When the zinc manganese fluoride Zn2MnF6 in R3 is calculated with r2SCAN+U and HSE06, the maximum TSM electromechanical coupling k² is 2.0 %, the maximum effective transverse piezoelectric coefficient e_31,f is 0.31 C m⁻² and the energy harvesting figure of merit in the optimum orientation is 1.8 GPa.

We ran r²SCAN on KLaSi(CN2)4 in P21212 and found that its maximum TSM electromechanical coupling k² is 0.3 %, its maximum effective transverse piezoelectric coefficient e_31,f is 0.13 C m⁻² and its energy harvesting figure of merit in the optimum orientation is 0.32 GPa.